First-principles data

| crystal | functional | remark | result |
|---|---|---|---|
| glassy Si0.65B0.26Al0.09O1.825 | r2SCAN+rVV10 | a learned potential made the glass | cv (harmonic, 500 K) 1.02 J/(g K); cv (harmonic, 600 K) 1.10 J/(g K) |
| glassy Si0.43Se0.57 | r2SCAN+rVV10 | a learned potential made the glass | cv (harmonic, 500 K) 0.415 J/(g K); cv (harmonic, 600 K) 0.422 J/(g K) |
| glassy Ti0.39Hf0.31Zr0.19Nb0.11O2.055 | r2SCAN+rVV10 | a learned potential made the glass | cv (harmonic, 100 K) 0.160 J/(g K); cv (harmonic, 150 K) 0.251 J/(g K); cv (harmonic, 200 K) 0.324 J/(g K); cv (harmonic, 250 K) 0.379 J/(g K); cv (harmonic, 300 K) 0.419 J/(g K); cv (harmonic, 400 K) 0.471 J/(g K) |
| glassy SiSrAlOxNy (Si:Sr:Al = 70:24:6, O:N = 32:68) | r2SCAN+rVV10 | a learned potential made the glass | cv (harmonic, 100 K) 0.202 J/(g K); cv (harmonic, 150 K) 0.319 J/(g K); cv (harmonic, 200 K) 0.421 J/(g K); cv (harmonic, 250 K) 0.508 J/(g K); cv (harmonic, 300 K) 0.579 J/(g K); cv (harmonic, 400 K) 0.685 J/(g K) |
| glassy Ge0.31Sb0.34Te0.35 | r2SCAN+rVV10 | a learned potential made the glass | cv (harmonic, 500 K) 0.227 J/(g K); cv (harmonic, 600 K) 0.228 J/(g K) |
| glassy Si0.51Ti0.25La0.18Zr0.06O1.91 | r2SCAN+rVV10 | a learned potential made the glass | cv (harmonic, 500 K) 0.695 J/(g K); cv (harmonic, 600 K) 0.730 J/(g K) |
| glassy Ti0.88Pb0.12O1.88 | r2SCAN+rVV10 | a learned potential made the glass | cv (harmonic, 500 K) 0.652 J/(g K); cv (harmonic, 600 K) 0.675 J/(g K) |
| glassy Ta0.74Hf0.26O2.37 | r2SCAN+rVV10 | a learned potential made the glass | cv (harmonic, 500 K) 0.339 J/(g K); cv (harmonic, 600 K) 0.352 J/(g K) |
| glassy In0.4Sn0.34Si0.26O1.8 | r2SCAN+rVV10 | a learned potential made the glass | cv (harmonic, 100 K) 0.174 J/(g K); cv (harmonic, 150 K) 0.257 J/(g K); cv (harmonic, 200 K) 0.322 J/(g K); cv (harmonic, 250 K) 0.373 J/(g K); cv (harmonic, 300 K) 0.411 J/(g K); cv (harmonic, 400 K) 0.464 J/(g K) |
| glassy Ge0.12Sb0.34Se0.54 | r2SCAN+rVV10 | a learned potential made the glass | cv (harmonic, 500 K) 0.265 J/(g K); cv (harmonic, 600 K) 0.266 J/(g K) |
| glassy B2O3–BaO–Al2O3 (51 mol% B2O3, 40 mol% BaO, 9 mol% Al2O3) | r2SCAN+rVV10 | a learned potential made the glass | cv (harmonic, 500 K) 0.687 J/(g K); cv (harmonic, 600 K) 0.734 J/(g K) |
| glassy B0.68N0.32 (3.021 g/cc) | r2SCAN+rVV10 | a learned potential made the glass | cv (harmonic, 500 K) 1.43 J/(g K); cv (harmonic, 600 K) 1.59 J/(g K) |
| amorphous Sb27As20Te53 | r2SCAN+rVV10 | a learned potential made the glass | cv (harmonic, 500 K) 0.214 J/(g K); cv (harmonic, 600 K) 0.215 J/(g K) |
| glassy W–B–N (60 at.% W, 20 at.% B and 20 at.% N) | r²SCAN | a learned potential made the glass | cv (harmonic, 500 K) 0.197 J/(g K); cv (harmonic, 600 K) 0.203 J/(g K) |
| a-Zr0.69Ca0.19B0.07P0.05 | r²SCAN | a learned potential made the glass; the alloy has partly unmixed | cv (harmonic, 500 K) 0.334 J/(g K); cv (harmonic, 600 K) 0.336 J/(g K) |
| a-Co0.79Si0.1B0.11 | r²SCAN | a learned potential made the glass | cv (harmonic, 100 K) 0.226 J/(g K); cv (harmonic, 150 K) 0.321 J/(g K); cv (harmonic, 200 K) 0.376 J/(g K); cv (harmonic, 250 K) 0.410 J/(g K); cv (harmonic, 300 K) 0.432 J/(g K); cv (harmonic, 400 K) 0.456 J/(g K) |